Calculated properties

r2SCAN+D3(BJ) gives monoclinic Ge₃S₂Se₆Sn (space group Pm, monoclinic) an energy of formation of -0.25 eV per atom. r2SCAN+U+rVV10 gives trigonal Br₈Co₂Cs₃Tl (space group P3̄m1, trigonal) a largest spin moment within a sphere of 2.57 μB. r2SCAN meta-GGA gives monoclinic As₂CoFeZr₄ (space group Pm, monoclinic) a volume of 17.9 Å³ per atom. r2SCAN+rVV10 gives tetragonal LaSeSn (space group P4/nmm, tetragonal) a permittivity at 633 nm (ε1) of 3.9 and a permittivity at 633 nm (ε2) of 4.0. r2SCAN meta-GGA gives tetragonal Au₃GePd₄ (space group I4/mmm, tetragonal) a states at Fermi level with spin-orbit coupling of 0.42 per eV per atom. optB86b-vdW predicts that ThSi2-type BaGe₂ (space group I4₁/amd, tetragonal) has an energy of formation of -0.58 eV per atom. r2SCAN+rVV10 gives orthorhombic Ba₂GaMnS₅ (space group Cmc2₁, orthorhombic) a mean Bader basin volume (Ba) of 25.5 Å³, a mean Bader basin volume (Mn) of 10.9 Å³, a mean Bader basin volume (Ga) of 12.8 Å³ and a mean Bader basin volume (S) of 28.9 Å³. r2SCAN+rVV10 gives rhombohedral BaSeSrTe (space group R3m, rhombohedral) a rms displacement at 298 K (Se, c) of 0.107 Å and a rms displacement at 298 K (Se, perpendicular to c) of 0.106 Å. r2SCAN meta-GGA gives hexagonal C₂GaTa₄Zn (space group P6̄m2, hexagonal) (remark: metallic, and in good metals electrons carry most of the heat) an electronic thermal conductivity by Wiedemann Franz at 300 K of 26 W/(m K), a bulk over shear modulus of 1.75, a longitudinal sound speed of 5.24 km/s, a transverse sound speed of 2.98 km/s, a mean sound speed of 3.32 km/s, a Debye temperature of 407 K and a minimum lattice thermal conductivity of 1.1 W/(m K). r2SCAN+rVV10 predicts that tetragonal GeTe₄Zn₂ (space group I4̄2m, tetragonal) has a shear modulus of 20.0 GPa, a Young's modulus of 50.3 GPa, a Poisson ratio of 0.26, a density of 5.60 g/cm³, a hydrostatic bulk modulus of 34.3 GPa and a universal anisotropy index of 1.1. HSE06 hybrid DFT gives tetragonal GeMoO₈Y₂ (space group I4̄, tetragonal) a calculated least direct gap of 4.03 eV and a calculated band gap with spin-orbit coupling of 3.88 eV. DFT (PBEsol) predicts that tetragonal CuPt₅ (space group P4/mmm, tetragonal) has a volume of 14.4 Å³ per atom. r2SCAN meta-GGA predicts that hexagonal Al₃CoIr₂Zr₃ (space group P6̄2m, hexagonal) has a sizes of spin moments (with spin-orbit coupling, Co) of 0.57 μB. r2SCAN meta-GGA predicts that stillwellite-type AsBO₅Sr has a shear modulus of 53.0 GPa, a Young's modulus of 133 GPa, a Poisson ratio of 0.26, a density of 4.21 g/cm³, a hydrostatic bulk modulus of 91.3 GPa and a universal anisotropy index of 0.45. r2SCAN+rVV10 with dielectric-dependent hybrid r2SCAN band edges gives an I4̄2d CuInS₂ (110)/I4̄2d ZnSiAs₂ (110) stack (remark: not checked against measurements) a valence offset (film less substrate) of -0.35 eV and a conduction offset (film less substrate) of -0.97 eV. r2SCAN+rVV10 with HSE06 band edges gives arsenic replacing germanium (As_Ge) in tetragonal GeS₂ (space group P4₂/nmc, tetragonal) (in the growth that favours it most) a formation energy with Fermi level at valence band top (charge +1) of 0.11 eV, a formation energy with Fermi level at valence band top (charge 0) of 1.21 eV and a formation energy with Fermi level at valence band top (charge -1) of 2.53 eV. HSEsol predicts that orthorhombic HgMg₃Se₄ (space group Pmm2, orthorhombic) (on the lattice of Cd3HgSe4) has a calculated band gap of 1.94 eV. r2SCAN meta-GGA gives tetragonal CuF₄Sr (space group I4₁/a, tetragonal) a hole mass (in the ab plane) of 29 m_e. r2SCAN+U+rVV10 predicts that tetragonal CoCs₂I₅ (space group I4mm, tetragonal) has a site moments (Co) of 2.40 μB. HSE06+D3 predicts that chalcopyrite InAlAs2 (space group I-42d) has a calculated band gap of 1.85 eV. r2SCAN+rVV10 gives monoclinic BiSbTe₃ (space group P2/m, monoclinic) a mean on site force constant (Bi) of 72 N/m, a mean on site force constant (Sb) of 66 N/m and a mean on site force constant (Te) of 66 N/m. r2SCAN+D3(BJ) predicts that C2H6Zn (space group P21/c) has a calculated smallest direct gap of 4.814 eV. r2SCAN meta-GGA gives orthorhombic AgIn₂Mg₅ (space group Imm2, orthorhombic) an electrons per atom (filled shells, Ag 4d) of 9.9, a band centre from the Fermi level (filled shells, Ag 4d) of -5.25 eV, an electrons per atom (filled shells, In 5s) of 1.6, a band centre from the Fermi level (filled shells, In 5s) of -5.75 eV, an electrons per atom (filled shells, In 5p) of 3.3 and a band centre from the Fermi level (filled shells, In 5p) of -2.96 eV. r2SCAN meta-GGA predicts that tetragonal AgSc₅Zr₄ (space group P4/mmm, tetragonal) has a plasma frequency of 2.91 eV, a rms Fermi velocity of 2.65 ×10⁵ m/s, a resistivity times mean free path of 17.0 ×10⁻¹⁶ Ω m², a lowest plasma frequency of 2.14 eV, a highest plasma frequency of 3.23 eV and a resistivity times mean free path along best axis of 14.1 ×10⁻¹⁶ Ω m².